Computed values

Na₄NiO₃ (space group P2₁/c) by r2SCAN+U -> unit cell volume 447.4 Å³, number of atoms in the cell 32
Pb₃Nb₂TiO₉ (space group P3̄m1) by MACE-MPA-0 (machine-learned potential) -> conventional cell volume (15 atoms) 203.1 Å³
Ti₅Nb₃ (space group Pm) by SevenNet-0 (machine-learned potential) -> unit cell volume (8 atoms) 142.2 Å³
MoRu₅Si₄ (space group P4/mmm) by optB88-vdW -> conventional cell volume 132.1 Å³, number of formula units Z 1